{"compound": "S₈SnTi₄", "space_group": "R-3m", "method": "r²SCAN", "mean Bader basin volume (Ti) [Å³]": 9.0, "mean Bader basin volume (Sn) [Å³]": 21.2, "mean Bader basin volume (S) [Å³]": 27.2}
{"compound": "YScCO", "space_group": "R-3m", "method": "GGA-PBEsol", "computed smallest direct gap [eV]": 0.238}